compound & symmetry & system & functional & remark & result \\
\hline
CsSrUCl6 & P-31c, No. 163 & - & r²SCAN+U & - & ΔE to next VB (same spin) 0.00 eV \\
Sr2SI2 & R-3m, No. 166 & - & HSE06+D3 & - & theoretical direct band gap 4.472 eV \\
amorphous Nb50La27Al23 oxide & - & - & r²SCAN+rVV10 & a learned potential made the glass; this method failed its lab check; its conductivities tend to be low & κAF at 600 K 0.911 W/(m K) \\
In2GaAlP3Sb & Cm & +2% biaxial strain in the (001) plane, other dimensions held & r2SCAN meta-GGA & - & lowest ω_opt(Γ) (< 0 if imaginary) 64.99 cm-1 \\
Ba2ZrTiS6 & Fm-3m, No. 225 & - & DFT (PBEsol) & - & average volume per atom 23.0 Å³ per atom \\
Sc4Hf2Sn3C3 & C2/c, No. 15 & - & r2SCAN meta-GGA & - & minimum Hf–C interatomic distance 2.23 angstrom; minimum Sc–C interatomic distance 2.31 angstrom; minimum Sc–Sn interatomic distance 3.11 angstrom \\
AgCuGa2O4 & P-6m2, No. 187 & V(Ag)⁰ center, Ag-rich chemical potentials & r2SCAN meta-GGA & - & formation enthalpy 0.23 eV \\
γ-molybdenum monocarbide & - & (10-10) in-plane biaxial strain of +1% & r2SCAN meta-GGA & without LO-TO splitting & highest phonon wavenumber at q = 0 (without LO–TO splitting) 592 cm-1 \\